Computed values

Q: What does HSE06 hybrid DFT give for ZrIn3 (space group I4/mmm, No. 139)?
A: The unit cell volume (8 atoms) is 178.5 Å³.

Task: estimate the r2SCAN+D3(BJ) result for CuSiTe3 (space group R-3).
Answer: unit cell volume (hexagonal axes) 762.3 Å³ and number of atoms in the cell 30

Q: What does PET-MAD-S 1.6 (machine-learned potential) give for ZnC2Se2 (space group Pc, No. 7)?
A: The unit cell volume is 157.5 Å³, the number of formula units Z is 2 and the volume per atom is 15.75 Å³.

Task: estimate the r2SCAN-L result for V6IrGa (space group Pm-3, No. 200).
Answer: unit cell volume (8 atoms) 108.2 Å³

Task: estimate the PBEsol, at 300 K with vibrations, on the crystal relaxed again in that result for fluorite CdF2.
Answer: unit cell volume 159.6 Å³, number of formula units Z 4 and volume per atom 13.30 Å³

Task: estimate the r2SCAN meta-GGA result for Na3SrW4O7N5 (space group P1).
Answer: unit cell volume 239.8 Å³ and number of formula units Z 1

Task: estimate the r2SCAN meta-GGA result for PdTiO4 (space group Cmmm, No. 65).
Answer: unit cell volume 126.2 Å³ and number of formula units Z 2

Q: What does AM05 give for Hf2S (space group P-3m1, No. 164)?
A: The unit cell volume is 56.09 Å³ and the number of formula units Z is 1.